Calculated properties

r2SCAN meta-GGA predicts that a neutral Ga-on-C antisite in Nb4GaC2 [R-3m] (28-atom cell, from the pure elements) has an E<sub>form</sub> of 4.98 eV.

r2SCAN meta-GGA gives a neutral O vacancy (V<sub>O</sub>) in LaNbO<sub>6</sub>Te [No. 2] (2i, frac. coords. 0.0 0.1 0.79, μ_O at the O-rich limit) an E<sub>form</sub> of 3.15 eV.

HSE06 hybrid DFT predicts that a neutral Ru vacancy (V<sub>Ru</sub>) in InNb<sub>6</sub>Ru [No. 200] (vs. pure elements, 32 atoms/cell) (remark: doubtful: it includes the strain energy of another functional's geometry) has an E<sub>form</sub> of 5.04 eV.

r2SCAN meta-GGA gives a neutral Zr vacancy in Zr5C4 [R-3m] (site 6c at 0 0 0.2, Zr-rich) an E<sub>form</sub> of 3.85 eV.

HSE06 hybrid DFT predicts that a neutral Ir-on-Al antisite defect (Ir<sub>Al</sub>) (13-fold site) in Al<sub>4</sub>CoIr<sub>2</sub> [No. 166] (vs. pure elements, 28 atoms/cell) (remark: doubtful: it includes the strain energy of another functional's geometry) has an E<sub>form</sub> of 2.66 eV.

r2SCAN meta-GGA predicts that a neutral C vacancy (V<sub>C</sub>) in rock-salt CZr (under carbon-rich conditions) has an E<sub>form</sub> of 1.25 eV.

DFT (PBEsol) gives a neutral O vacancy in TiVO3 [R3c] (40-atom cell, from the pure elements) an E<sub>form</sub> of 5.77 eV.

r2SCAN meta-GGA gives a neutral Te-on-Os antisite in RuOsTe4 [P2/m] (24-atom cell, from the pure elements) an E<sub>form</sub> of 4.43 eV.

DFT (PBEsol) gives a neutral Ag vacancy (V<sub>Ag</sub>) in Ag<sub>2</sub>Ca [No. 74] (24-atom supercell, Ag-rich conditions) an E<sub>form</sub> of 0.65 eV.

r2SCAN meta-GGA predicts that a neutral B vacancy (V<sub>B</sub>) in B<sub>4</sub>Mn<sub>2</sub>W [No. 71] (4i, frac. coords. 0 0 0.43, μ_B at the B-rich limit) has an E<sub>form</sub> of -0.10 eV.

r2SCAN meta-GGA predicts that a neutral B vacancy in Y2B5 [P21/c] (site 4e at 0.31 0.5 0.96, B-rich) has an E<sub>form</sub> of 2.76 eV.

HSE06 hybrid DFT gives a neutral Zn vacancy (V<sub>Zn</sub>) (site 2 of 8) in SeTeZn<sub>2</sub> [No. 160] (vs. pure elements, 48 atoms/cell) (remark: doubtful: it includes the strain energy of another functional's geometry) an E<sub>form</sub> of 3.81 eV.

SevenNet-0 (machine-learned potential) gives a neutral Ag vacancy (V<sub>Ag</sub>) (site 7 of 7) in Ag<sub>14</sub>GaGe [No. 38] (vs. pure elements, 32 atoms/cell) an E<sub>form</sub> of 0.54 eV.

HSE06 hybrid DFT predicts that a neutral Sn vacancy (V<sub>Sn</sub>) in La<sub>3</sub>Sb<sub>2</sub>Sn [No. 71] (vs. pure elements, 30 atoms/cell) (remark: doubtful: it includes the strain energy of another functional's geometry) has an E<sub>form</sub> of 0.75 eV.

TM gives a neutral Mo-on-Cr antisite defect (Mo<sub>Cr</sub>) in Cr<sub>2</sub>Mo [No. 227] (24-atom supercell, Mo-rich conditions) an E<sub>form</sub> of 0.85 eV.

HSE06 hybrid DFT predicts that a neutral O vacancy (V<sub>O</sub>) in Lu<sub>2</sub>O<sub>2</sub>S [No. 164] (vs. pure elements, 30 atoms/cell) has an E<sub>form</sub> of 6.43 eV.

PET-OMat-S (machine-learned potential) gives a neutral Sn vacancy in BaAgAuSnSe4 [C2] (32-atom cell, from the pure elements) an E<sub>form</sub> of 3.81 eV.

r2SCAN+rVV10 predicts that a neutral H interstitial defect (H<sub>i</sub>) in As<sub>3</sub>BGa<sub>3</sub>N [No. 1] (vs. pure elements, 32 atoms/cell) (remark: doubtful: it includes the strain energy of another functional's geometry) has an E<sub>form</sub> of -0.14 eV.

r2SCAN meta-GGA predicts that a neutral La vacancy (V<sub>La</sub>) in pyrochlore Hf<sub>2</sub>La<sub>2</sub>O<sub>7</sub> (under lanthanum-rich conditions) has an E<sub>form</sub> of 13.58 eV.

r2SCAN meta-GGA predicts that a neutral H interstitial defect (H<sub>i</sub>) in O<sub>3</sub>PtSr [No. 63] (vs. pure elements, 30 atoms/cell) has an E<sub>form</sub> of 0.71 eV.

SevenNet-l3i5 (machine-learned potential) predicts that a neutral Ge-on-V antisite (6-fold site) in V5GaGe2 [C2/c] (32-atom cell, from the pure elements) has an E<sub>form</sub> of 0.96 eV.

HSE06 hybrid DFT predicts that a neutral Bi vacancy (V<sub>Bi</sub>) in BiInTi<sub>6</sub> [No. 200] (vs. pure elements, 32 atoms/cell) (remark: doubtful: it includes the strain energy of another functional's geometry) has an E<sub>form</sub> of 4.05 eV.

SCAN+rVV10 gives a neutral Al-on-Au antisite defect (Al<sub>Au</sub>) (12-fold site) in Al<sub>3</sub>Au<sub>7</sub> [No. 186] (40-atom supercell, Al-rich conditions) (remark: doubtful: it includes the strain energy of another functional's geometry) an E<sub>form</sub> of -0.60 eV.

r2SCAN meta-GGA gives a neutral Ga vacancy in CuAu-ordered GaAlAs2 [P-4m2] (Ga-rich) an E<sub>form</sub> of 4.10 eV.

r2SCAN meta-GGA predicts that a neutral Fe vacancy (V<sub>Fe</sub>) in mu-Fe<sub>7</sub>Mo<sub>6</sub> (lattice site 3a (0 0 0), μ_Fe at the Fe-rich limit) has an E<sub>form</sub> of 1.76 eV.

r2SCAN meta-GGA gives a neutral Zn vacancy (Vac<sub>Zn</sub>) in NV<sub>2</sub>Zn [No. 194] (under zinc-rich conditions) an E<sub>form</sub> of 2.36 eV.

DFT (PBEsol) predicts that a neutral Fe vacancy (V<sub>Fe</sub>) (9-fold site) in BFe<sub>6</sub>Ga<sub>2</sub> [No. 157] (vs. pure elements, 27 atoms/cell) has an E<sub>form</sub> of 1.25 eV.

HSE06 hybrid DFT gives a neutral Se vacancy (V<sub>Se</sub>) (site 1 of 4) in a sheet of GaIn<sub>7</sub>Se<sub>8</sub> (vs. pure elements, 32 atoms/cell) (remark: doubtful: it includes the strain energy of another functional's geometry) an E<sub>form</sub> of 2.90 eV.

DFT-LDA gives a neutral O interstitial defect (O<sub>i</sub>) in In<sub>3</sub>N<sub>2</sub>P [No. 9] (vs. pure elements, 36 atoms/cell) (remark: doubtful: it includes the strain energy of another functional's geometry) an E<sub>form</sub> of -1.49 eV.

HSE06 hybrid DFT predicts that a neutral Al vacancy (V<sub>Al</sub>) (site 4 of 4) in Al<sub>8</sub>Ca<sub>3</sub>La [No. 160] (vs. pure elements, 48 atoms/cell) (remark: doubtful: it includes the strain energy of another functional's geometry) has an E<sub>form</sub> of 1.45 eV.

DFT (PBEsol) gives a neutral Pt vacancy (V<sub>Pt</sub>) (4-fold site) in La<sub>2</sub>NiPt<sub>3</sub>Si<sub>4</sub> [No. 115] (vs. pure elements, 30 atoms/cell) an E<sub>form</sub> of 2.71 eV.

r2SCAN meta-GGA gives a neutral N vacancy in Sc3TiN4 [Cmmm] (N-rich) an E<sub>form</sub> of 3.85 eV.